Calculated properties

According to r2SCAN, AlAuNb4 (space group Cmmm) has a formation energy relative to the convex hull of 16 meV per atom, an E_coh of 5.70 eV/atom, a density of states at the Fermi level of 0.77 per eV per atom, an unrenormalised electronic heat capacity coefficient of 10.86 mJ/(mol K²), a D_calc of 9.48 g/cc and a formation energy per atom including spin-orbit coupling of -0.258 eV/atom. According to r2SCAN, BaMg2RuGa (space group P4/mmm) has a formation energy relative to the convex hull of 53 meV per atom, an E_coh of 3.15 eV/atom, a density of states at the Fermi level of 0.42 per eV per atom, an unrenormalised electronic heat capacity coefficient of 4.95 mJ/(mol K²) and a D_calc of 4.68 g/cc. At the r2SCAN level, Bi2MgPt2Zr (space group I-42d) shows a formation energy relative to the convex hull of 0.0 meV per atom, an E_coh of 4.65 eV/atom, a density of states at the Fermi level of 0.03 per eV per atom, an unrenormalised electronic heat capacity coefficient of 0.36 mJ/(mol K²), a D_calc of 11.2 g/cc and a formation energy per atom including spin-orbit coupling of -0.699 eV/atom. At the r2SCAN level, Hf2IrPd (space group Cmcm) shows a formation energy relative to the convex hull of 10 meV per atom, an E_coh of 6.86 eV/atom, a density of states at the Fermi level of 0.56 per eV per atom, an unrenormalised electronic heat capacity coefficient of 5.24 mJ/(mol K²), a D_calc of 14.89 g/cc and a formation energy per atom including spin-orbit coupling of -0.877 eV/atom. According to r2SCAN, GaInTi2 (space group P4/mmm) has a formation energy relative to the convex hull of 24 meV per atom, an E_coh of 4.05 eV/atom, a density of states at the Fermi level of 0.62 per eV per atom, an unrenormalised electronic heat capacity coefficient of 5.88 mJ/(mol K²) and a D_calc of 6.77 g/cc. According to r²SCAN+U, Ba2FeInO6 (space group P4/mmm) has a formation energy relative to the convex hull of 72 meV per atom, a density of states at the Fermi level of 0.45 per eV per atom, an unrenormalised electronic heat capacity coefficient of 10.7 mJ/(mol K²) and a D_calc of 6.54 g/cc. At the PET-OMAD-S (machine-learned potential) level, CuAu-ordered CuGaS2 (space group P-4m2) shows a lowest ω_opt(Γ) (< 0 if imaginary) of 84.48 cm-1, an orientation-averaged linear thermal expansion coefficient α_L(300 K) of 7.513 10⁻⁶/K, a Gruneisen gamma at room temperature of 0.921, a Cp (300 K) of 90.44 J/(mol K) and a S at 298.15 K of 119.64 J/(mol K). Experimentally, CuGaS2 (I-42d) has a linear thermal expansion coefficient of 7.7 10⁻⁶/K and a heat capacity of 89.2 J/(mol K) (single crystal). According to r2SCAN, O14RhSi2Sr8 (space group C2) has a C_V,m at 50 K of 110 J/(mol K), a C_V,m at 100 K of 255 J/(mol K), a C_V,m at 200 K of 412 J/(mol K), a C_V,m at 298 K of 492 J/(mol K), a C_V,m at 600 K of 580 J/(mol K) and a C_V,m at 1000 K of 605 J/(mol K). According to r2SCAN, ZnInAlS4 (space group I-4) has a vibrational contribution to the entropy at 50 K of 21.7 J/(mol K), a vibrational contribution to the entropy at 100 K of 64.4 J/(mol K), a vibrational contribution to the entropy at 200 K of 140.7 J/(mol K), a vibrational contribution to the entropy at 298 K of 198.1 J/(mol K), a vibrational contribution to the entropy at 600 K of 312.2 J/(mol K) and a vibrational contribution to the entropy at 1000 K of 399.7 J/(mol K). According to r2SCAN, PtAl2 has an excess volume relative to the pure elements of 9.19 %, an enthalpy of formation of -279.6 kJ/mol and an energy relative to competing phases of -8.7 kJ/mol. According to r²SCAN+rVV10, amorphous Si0.93Zr0.07O0.348N1.101 (remark: a learned potential made the glass) has a phonon entropy S_ph (T = 300 K) of 1.34 k_B per atom and a zero-point energy per atom of 107 meV per atom. At the r2SCAN level, Cu2F7Tl3 (space group I4/mmm) shows a formation energy relative to the convex hull of 25 meV per atom, an E_coh of 3.57 eV/atom, a density of states at the Fermi level of 0.14 per eV per atom, an unrenormalised electronic heat capacity coefficient of 4.1 mJ/(mol K²), a D_calc of 7.75 g/cc and a formation energy per atom including spin-orbit coupling of -1.837 eV/atom.